amorphous Hf0.9Si0.1O2 on InAs was studied in r²SCAN (remark: a learned potential made the glass; this method failed its lab check), where its mass density of the insulator equals 8.129 g/cm3 and its insulator ε_∞ equals 3.819.

Within r²SCAN, Ge with an a-Ca0.5P0.5O1.5N0.17 overlayer (remark: a learned potential made the glass; this method failed its lab check) is found to have a mass density of the insulator of 2.678 g/cm3 and an insulator ε_∞ of 2.560.

1L-MoSe2 with an a-ErO0.91N0.39 overlayer was studied in r²SCAN (remark: a learned potential made the glass; this method failed its lab check), where its mass density of the insulator equals 8.731 g/cm3 and its insulator ε_∞ equals 4.545.

amorphous Si0.9Nb0.1O2.05 on Si was studied in r²SCAN (remark: a learned potential made the glass; this method failed its lab check), where its mass density of the insulator equals 2.377 g/cm3 and its insulator ε_∞ equals 2.250.

GaN with an a-Nd0.6Sc0.4O1.09N0.27 overlayer was studied in r²SCAN (remark: a learned potential made the glass), where its mass density of the insulator equals 5.545 g/cm3 and its insulator ε_∞ equals 4.717.